First-principles data

When monteponite (cadmium oxide) is calculated with rev-vdW-DF2, the volume of the conventional unit cell (Z = 4) is 106.7 Å³. We ran PBE on HfTiO4 (space group P21) and found that its cell volume (12 atoms) is 129.6 Å³ and its volume per atom is 10.80 Å³. We ran optPBE-vdW on AlNb2TiC2 (space group P63/mmc) and found that its unit cell volume is 159.1 Å³ and its number of formula units Z is 2. We ran PET-OMAD-S+D3(BJ) (machine-learned potential) on Zn3CdS3Se (space group Cm) and found that its volume of the conventional unit cell (16 atoms) is 330.9 Å³. We ran r²SCAN on Cu6AgGe (space group P-6m2) and found that its unit cell volume (Z = 1) is 101.0 Å³ and its volume per atom is 12.63 Å³. We ran PBE on ZrTaCN (space group P3m1) and found that its unit cell volume (Z = 1) is 47.80 Å³. When Sn3Pd2NiDy3 (space group P-62m) is calculated with PBE, the conventional cell volume (9 atoms) is 191.4 Å³. We ran PBE+D3(BJ) on Ga12Te9SeS2 (space group P31m) and found that its cell volume V (24 atoms) is 674.2 Å³. When In3AlP3As (space group R3m) is calculated with PET-OMAD-S (machine-learned potential), the cell volume V (hexagonal axes) is 592.6 Å³ and the number of formula units Z is 3. When ilmenite-type LiTaO3 (space group R-3) is calculated with r²SCAN+U, the volume of the conventional unit cell (hexagonal axes, Z = 6) is 335.1 Å³. We ran SevenNet-l3i5 (machine-learned potential) on CsCl-type YAl and found that its cell volume V is 46.88 Å³ and its number of formula units Z is 1. We ran r²SCAN on BaFeTe3 (space group Cmcm) and found that its cell volume V is 710.8 Å³, its number of atoms in the cell is 20 and its volume per atom is 35.54 Å³. We ran r²SCAN+U on K2Cu2S3O12 (space group P212121) and found that its volume of the unit cell (76 atoms) is 1076 Å³. When Ta2Hf (space group Fd-3m) is calculated with r²SCAN, the volume of the conventional unit cell is 476.2 Å³ and the number of formula units Z is 8. We ran PET-OMAD-S (machine-learned potential) on Ag2GaBSe3S (space group P1) and found that its volume of the conventional unit cell (8 atoms) is 163.8 Å³. When ordered MgTe0.5Se0.5 (space group P4/mmm) is calculated with vdW-DF3-opt1, the volume of the conventional unit cell (4 atoms) is 92.25 Å³ and the volume per atom is 23.06 Å³. When Hf4Se3STe4 (space group Cm) is calculated with r²SCAN+D3(BJ), the cell volume V (24 atoms) is 666.5 Å³. We ran SevenNet-l3i5 (machine-learned potential) on SnEuN2 (space group P3m1) and found that its unit cell volume (4 atoms) is 73.71 Å³. We ran PET-OMAD-S (machine-learned potential) on WVSi4 (space group Cmmm) and found that its unit cell volume (12 atoms) is 155.8 Å³. When Rh2TaB4 (space group Immm) is calculated with PBEsol, the unit-cell volume is 131.0 Å³ and the number of atoms in the cell is 14. We ran r²SCAN on V3Ta2MoC3 (space group P3m1) and found that its unit cell volume (Z = 1) is 109.0 Å³. We ran HSE06 on yttrium diselenide (space group P-1) and found that its volume of the conventional unit cell is 158.8 Å³ and its number of formula units Z is 2. We ran MACE-MPA-0 (machine-learned potential) on InLu3S6 (space group R-3) and found that its unit cell volume (hexagonal axes, Z = 6) is 1441 Å³. We ran r²SCAN+rVV10 on C2H8Cl5Hg2N (space group P21/c) and found that its cell volume V (Z = 4) is 1086 Å³. When osmium diselenide (space group P42/mnm) is calculated with PBEsol, the unit cell volume (Z = 2) is 120.1 Å³. We ran r²SCAN on RaKBP2O8 (space group Cc) and found that its cell volume (52 atoms) is 766.0 Å³. We ran r²SCAN on Al24MnCr (space group C2/m) and found that its unit cell volume (Z = 2) is 831.0 Å³. We ran r²SCAN on Ba3GeO5 (space group P4/ncc) and found that its volume of the conventional unit cell (Z = 4) is 628.9 Å³. We ran LDA on GaAgRbF5 (space group Pmmm) and found that its conventional cell volume is 123.7 Å³ and its number of formula units Z is 1. When V5Ga2B2C (space group R-3m) is calculated with r²SCAN, the unit cell volume (hexagonal axes, Z = 3) is 349.2 Å³. We ran r²SCAN on Cr5P3 (space group P63/mcm) and found that its unit cell volume (16 atoms) is 190.4 Å³. When Ir5La (space group P6/mmm) is calculated with r²SCAN, the unit-cell volume is 106.7 Å³, the number of formula units Z is 1 and the volume per atom is 17.79 Å³.